Compound & Symmetry & Theory & Result \\
\hline
La3PdAl3Si2 & P-62m & DFT-r2SCAN & energy above hull 62 meV/atom; cohesive energy 4.73 eV/atom; states at Fermi level 0.49 per eV per atom; unenhanced Sommerfeld coefficient 10.35 mJ/(mol K²); density 5.46 g/cm³ \\
Ta6VRu & I4/mmm & PBEsol+DMFT & electronic heat capacity coefficient γ 22.176 mJ/(mol K²) \\
TlGeI3 & Pnma & r2SCAN+rVV10 & vibrational entropy (50 K) 79.0 J/(mol K); vibrational entropy (100 K) 151.0 J/(mol K); vibrational entropy (200 K) 233.0 J/(mol K); vibrational entropy (298 K) 282.0 J/(mol K); vibrational entropy (600 K) 368.5 J/(mol K); vibrational entropy (1000 K) 432.0 J/(mol K) \\
Ni3IrLu2 & R-3m & PBEsol+DMFT & electronic heat capacity coefficient γ 17.724 mJ/(mol K²) \\